Crystal	Symmetry	Functional	Result
LiFe2OCl5	Cm	r²SCAN+U+rVV10	unit cell volume 348.3 Å³; number of atoms in the cell 18; volume per atom 19.35 Å³
AgMnSbBr6	P312	r²SCAN+U+rVV10	unit cell volume (9 atoms) 262.1 Å³
CaAu2Ga	Pnma	r2SCAN	unit cell volume 325.1 Å³; number of formula units Z 4
Ca3Mg2Al7	C2/m	PBEsol	unit cell volume 506.4 Å³; number of atoms in the cell 24; volume per atom 21.10 Å³
YRhZn	Cmcm	r2SCAN	unit cell volume (Z = 4) 225.0 Å³
rhombohedral Cr2S3	-	PBE	unit cell volume (hexagonal axes, 30 atoms) 505.4 Å³
MnFe2Al	I4/mmm	PBEsol	unit cell volume (8 atoms) 87.60 Å³
Hf3Zr3TiN7	I4mm	PET-MAD-S 1.6 (machine-learned potential)	unit cell volume (28 atoms) 325.3 Å³